Simulation summary

r²SCAN gives Ti₂Ni (space group #139) a shear elastic modulus of 65 GPa and a modulus of elasticity in tension of 171 GPa.
r²SCAN+rVV10 shifted to the HSE06 gap gives Rb2NaAlSb2 (space group Ibam) a refractive index at 589 nm for light polarized along a of 3.40, a refractive index along the b axis at 589 nm of 3.20 and a c-axis refractive index at 589 nm of 3.49.
r²SCAN+U gives ferric niobate (space group #33) a m*_DOS (electrons) of 7.2 m0, a 300 K effective density of conduction-band states NC of 4.9e+20 cm^-3, a splitting between the lowest CB and the next like-spin CB of 0.00 eV, an effective mass of a hole (m*h) of 1.9 m0, a hole DOS effective mass of 2.5 m0 and a valence-band effective DOS at 300 K of 9.6e+19 cm^-3.
r²SCAN gives Pt8AuB5 (space group C2/m) a mean Bader charge on platinum atoms of -0.27 e, a mean Bader charge on gold atoms of -0.10 e and a mean Bader charge on boron atoms of 0.45 e.